Computed values

1. molybdenum vanadium sulfide (MoVS4) (No. 187): PBE+D3(BJ) total magnetic moment per formula unit 0.76 μB
2. chromium titanium bromide (CrTiBr5) (No. 71): PBEsol (remark: another spin order may be lower) total magnetic moment per formula unit 5.00 μB
3. bismuth molybdenum oxide (BiMoO4) (No. 52): r2SCAN+rVV10 (remark: the magnetic order is undecided) total magnetic moment per formula unit 0.9 μB
4. Ca2Nb2O7 (Cmcm): r2SCAN total magnetic moment per formula unit 0.00 μB